Computed values

| crystal | symmetry | functional | result |
|---|---|---|---|
| monoclinic Ga1 O5 Pb1 Pu1 | C2/c, No. 15 | r2SCAN shifted to the HSE06 gap | calculated E_onset − Eg 0.05 eV; direct absorption edge (α = 10 μm⁻¹) 3.14 eV; direct-transition absorption coefficient α(589 nm) 0.00 per μm; photovoltaic efficiency limit of a 0.5 μm film from direct optical transitions 12.7 % |
| monoclinic K1 Li1 Se2 Sn1 | C2/m, No. 12 | r2SCAN+rVV10 shifted to the HSE06 gap | calculated E_onset − Eg 0.39 eV; direct absorption edge (α = 10 μm⁻¹) 2.80 eV; direct-transition absorption coefficient α(589 nm) 1.3 per μm; photovoltaic efficiency limit of a 0.5 μm film from direct optical transitions 16.6 % |
| orthorhombic Ca1 Ge3 S4 | Cmcm, No. 63 | r2SCAN shifted to the HSE06 gap | calculated E_onset − Eg 0.06 eV; direct absorption edge (α = 10 μm⁻¹) 1.91 eV; direct-transition absorption coefficient α(589 nm) 19 per μm; photovoltaic efficiency limit of a 0.5 μm film from direct optical transitions 29.5 % |
| monoclinic F8 K2 Rh1 | C2/m, No. 12 | r2SCAN shifted to the HSE06 gap | calculated E_onset − Eg 0.26 eV; direct-transition absorption coefficient α(589 nm) 0.00 per μm; photovoltaic efficiency limit of a 0.5 μm film from direct optical transitions 5.6 % |
| trigonal antimony triiodide | - | r2SCAN+rVV10 shifted to the HSE06 gap | calculated E_onset − Eg 0.01 eV; direct absorption edge (α = 10 μm⁻¹) 2.68 eV; direct-transition absorption coefficient α(589 nm) 0.00 per μm; photovoltaic efficiency limit of a 0.5 μm film from direct optical transitions 10.2 % |
| orthorhombic As2 Ba1 Sr1 Zn1 | Cmc2₁, No. 36 | r2SCAN+rVV10 shifted to the HSE06 gap | calculated E_onset − Eg 0.20 eV; direct absorption edge (α = 10 μm⁻¹) 2.29 eV; direct-transition absorption coefficient α(589 nm) 7.6 per μm; photovoltaic efficiency limit of a 0.5 μm film from direct optical transitions 27.5 % |
| monoclinic Ag1 Br6 K1 Y1 | C2, No. 5 | r2SCAN+rVV10 shifted to the HSE06 gap | calculated E_onset − Eg 0.11 eV; direct absorption edge (α = 10 μm⁻¹) 1.29 eV; direct-transition absorption coefficient α(589 nm) 14 per μm; photovoltaic efficiency limit of a 0.5 μm film from direct optical transitions 25.6 % |
| monoclinic Gd1 O3 V1 | Pc, No. 7 | r2SCAN+U shifted to the HSE06 gap | calculated E_onset − Eg 0.29 eV; direct absorption edge (α = 10 μm⁻¹) 2.94 eV; direct-transition absorption coefficient α(589 nm) 0.054 per μm; photovoltaic efficiency limit of a 0.5 μm film from direct optical transitions 13.5 % |
| monoclinic O2 Rb2 Se2 U1 | C2/m, No. 12 | r2SCAN+rVV10 shifted to the HSE06 gap | calculated E_onset − Eg 0.09 eV; direct absorption edge (α = 10 μm⁻¹) 2.49 eV; direct-transition absorption coefficient α(589 nm) 0.00 per μm; photovoltaic efficiency limit of a 0.5 μm film from direct optical transitions 14.3 % |
| rhombohedral Ag2 Br6 Li1 Tl1 | R3, No. 146 | r2SCAN+rVV10 shifted to the HSE06 gap | calculated E_onset − Eg 0.32 eV; direct absorption edge (α = 10 μm⁻¹) 1.97 eV; direct-transition absorption coefficient α(589 nm) 13 per μm; photovoltaic efficiency limit of a 0.5 μm film from direct optical transitions 25.0 % |
| NaCeMoO4 | Imma | r2SCAN+U shifted to the HSE06 gap | calculated E_onset − Eg 0.12 eV; direct absorption edge (α = 10 μm⁻¹) 2.44 eV; direct-transition absorption coefficient α(589 nm) 1.1 per μm; photovoltaic efficiency limit of a 0.5 μm film from direct optical transitions 18.7 % |
| monoclinic Pu2 S6 Ti1 Tl3 | C2/m, No. 12 | r2SCAN shifted to the HSE06 gap | calculated E_onset − Eg 0.05 eV; direct absorption edge (α = 10 μm⁻¹) 2.00 eV; direct-transition absorption coefficient α(589 nm) 19 per μm; photovoltaic efficiency limit of a 0.5 μm film from direct optical transitions 26.0 % |
| monoclinic Ag1 Ba1 C2 O6 | C2/c, No. 15 | r2SCAN shifted to the HSE06 gap | calculated E_onset − Eg 0.01 eV; direct absorption edge (α = 10 μm⁻¹) 1.59 eV; photovoltaic efficiency limit of a 0.5 μm film from direct optical transitions 30.7 % |
| orthorhombic Br1 Rb3 S1 | Pnma, No. 62 | r2SCAN+rVV10 shifted to the HSE06 gap | calculated E_onset − Eg 0.24 eV; direct absorption edge (α = 10 μm⁻¹) 4.11 eV; direct-transition absorption coefficient α(589 nm) 0.00 per μm; photovoltaic efficiency limit of a 0.5 μm film from direct optical transitions 5.2 % |
| monoclinic Bi2 Np1 Te6 Tl3 | C2/m, No. 12 | r2SCAN+rVV10 shifted to the HSE06 gap | calculated E_onset − Eg 0.40 eV; direct absorption edge (α = 10 μm⁻¹) 1.80 eV; direct-transition absorption coefficient α(589 nm) 31 per μm; photovoltaic efficiency limit of a 0.5 μm film from direct optical transitions 21.5 % |
| rhombohedral Na4 Pu3 S8 Sb1 | R-3m, No. 166 | r2SCAN shifted to the HSE06 gap | calculated E_onset − Eg 0.33 eV; direct absorption edge (α = 10 μm⁻¹) 3.01 eV; direct-transition absorption coefficient α(589 nm) 0.00 per μm; photovoltaic efficiency limit of a 0.5 μm film from direct optical transitions 8.8 % |
| triclinic Cr1 Li4 O6 Rh1 | P1, No. 1 | r2SCAN+U shifted to the HSE06 gap | calculated E_onset − Eg 0.08 eV; direct absorption edge (α = 10 μm⁻¹) 1.97 eV; direct-transition absorption coefficient α(589 nm) 26 per μm; photovoltaic efficiency limit of a 0.5 μm film from direct optical transitions 24.2 % |
| trigonal At6 V1 Zr1 | P-31m, No. 162 | r2SCAN+rVV10 shifted to the HSE06 gap | calculated E_onset − Eg 0.16 eV; direct absorption edge (α = 10 μm⁻¹) 2.11 eV; photovoltaic efficiency limit of a 0.5 μm film from direct optical transitions 20.0 % |
| hexagonal H1 Lu1 Po1 | P-6m2, No. 187 | r2SCAN shifted to the HSE06 gap | calculated E_onset − Eg 0.44 eV; direct absorption edge (α = 10 μm⁻¹) 2.89 eV; direct-transition absorption coefficient α(589 nm) 0.00 per μm; photovoltaic efficiency limit of a 0.5 μm film from direct optical transitions 13.0 % |
| TcO(SO4) | C2/c | r2SCAN shifted to the HSE06 gap | calculated E_onset − Eg 0.24 eV; direct absorption edge (α = 10 μm⁻¹) 2.86 eV; direct-transition absorption coefficient α(589 nm) 0.86 per μm; photovoltaic efficiency limit of a 0.5 μm film from direct optical transitions 16.6 % |
| BaHfSe3 | C2/c | r2SCAN+rVV10 shifted to the HSE06 gap | calculated E_onset − Eg 0.03 eV; direct absorption edge (α = 10 μm⁻¹) 1.42 eV |
| MgAs4 | P41212 | r2SCAN shifted to the HSE06 gap | calculated E_onset − Eg 0.16 eV; direct absorption edge (α = 10 μm⁻¹) 2.09 eV; direct-transition absorption coefficient α(589 nm) 10 per μm; photovoltaic efficiency limit of a 0.5 μm film from direct optical transitions 28.1 % |
| triclinic K4 Mn1 O4 | P-1, No. 2 | r2SCAN+U shifted to the HSE06 gap | calculated E_onset − Eg 0.10 eV; direct absorption edge (α = 10 μm⁻¹) 3.76 eV; direct-transition absorption coefficient α(589 nm) 0.00 per μm; photovoltaic efficiency limit of a 0.5 μm film from direct optical transitions 9.4 % |
| rhombohedral In1 Li4 S8 Y3 | R-3m, No. 166 | r2SCAN shifted to the HSE06 gap | calculated E_onset − Eg 0.15 eV; direct absorption edge (α = 10 μm⁻¹) 3.63 eV; direct-transition absorption coefficient α(589 nm) 0.00 per μm; photovoltaic efficiency limit of a 0.5 μm film from direct optical transitions 14.1 % |